Computed values

Q: What does r2SCAN meta-GGA give for triclinic Au2F5 in No. 2?
A: The electron density of states mass is 2.7 m_e, the effective density of conduction states at 300 K is 1.1e+20 per cm³, the distance to the next conduction band of its spin is 0.48 eV, the distance to the conduction bottom of the other spin is 0.16 eV, the hole mass is 2.3 m_e and the hole density of states mass is 1.9 m_e.

Q: What does r2SCAN+rVV10 give for monoclinic LiAuBr4 in No. 14?
A: The hole density of states mass is 2.5 m_e, the effective density of valence states at 300 K is 9.8e+19 per cm³ and the distance to the next valence band is 0.00 eV.

Q: What does r2SCAN meta-GGA give for monoclinic La4Ni2InGe4 in No. 12?
A: The elastic constant (C46) is 1.8 GPa.

Task: estimate the r2SCAN meta-GGA result for orthorhombic HfNb2Ge in No. 63.
Answer: resistivity times mean free path along worst axis 31.6 ×10⁻¹⁶ Ω m²

Q: What does r2SCAN meta-GGA give for Hf3Pd4Ge in Im-3m?
A: The formation energy is -0.45 eV per atom.

Q: What does CHGNet 0.3.0 (machine-learned potential) give for AlB2-type MgB2 in P6/mmm (remark: without LO-TO splitting)?
A: The highest zone-center phonon is 544 cm⁻¹.

Task: estimate the DFT (PBEsol) result for trigonal BeCd3S3Se in No. 156 (at p = 1 GPa) (remark: doubtful).
Answer: static dielectric constant 10.0

Task: estimate the HSEsol result for Pb2SnSi3C6 in P1.
Answer: density of states within about 0.4 eV of the Fermi level 0.035 states/eV per atom